Calculated properties

tetragonal Pb₂ZnRh₄Fe (space group #123) / DFT (PBEsol) / bulk elastic modulus 178 GPa
RbNaMo2O4 (space group P63/mmc) / r²SCAN+U / bulk elastic modulus 109 GPa
monoclinic In₄SeS₃ (space group #6) / SevenNet-0+D3(BJ) (machine-learned potential) / bulk elastic modulus 37 GPa
monoclinic AlCoSi (space group #11) / r2SCAN meta-GGA / bulk elastic modulus 153 GPa
monoclinic Hg₃NBr₃ (space group #6) / DFT (PBEsol) / bulk elastic modulus 29 GPa
orthorhombic ZnCa₂O₃ (space group #71) / DFT-LDA / bulk elastic modulus 141 GPa
orthorhombic Sc₄AsTe₃ (space group #65) / r2SCAN meta-GGA / bulk elastic modulus 71 GPa
WNi7 (space group Fm-3m) / SevenNet-l3i5 (machine-learned potential) / bulk elastic modulus 227 GPa
melilite-type ZnBa₂Ge₂OS₆ / r2SCAN meta-GGA / bulk elastic modulus 46 GPa
monoclinic GaAlAu₂Ba (space group #11), (2,2) superlattice / MACE-MPA-0 (machine-learned potential) / bulk elastic modulus 58 GPa
tetragonal In₄Pd₅Mn (space group #123) / r2SCAN meta-GGA / bulk elastic modulus 134 GPa
tetragonal GaRh₃Mg₂ (space group #123) / r2SCAN meta-GGA / bulk elastic modulus 150 GPa
rhombohedral Cu₆SeS₃ (space group #146) / DFT (PBEsol) / bulk elastic modulus 91 GPa
Rh3MgIn2 (space group P-3m1) / PET-OMAD-S (machine-learned potential) / bulk elastic modulus 152 GPa